Simulation summary

r2SCAN meta-GGA predicts that CaCu3Ir4O12 (Im-3) has a net moment of 0.05 μB/atom.